Calculated properties

Formula; Symmetry; Method; Computed least direct gap [eV]
AgAsBr6Cs2; Fm-3m; r²SCAN+rVV10; 2.12